Computed values

Task: estimate the r2SCAN+rVV10 result for the zirconium tin platinum selenide ZrSnPtSe₆ [Cm, #8].
Answer: Se–neighbour distance averaged over the 3 closest atoms 2.650 Å